Simulation summary

According to DFT-r2SCAN, HoThAl4 (P6/mmm) has a calculated density of 6.46 g/cm3, an energy relative to the most stable decomposition products of 37 meV per atom and a total density of states (TDOS) at EF of 0.31 per eV per atom.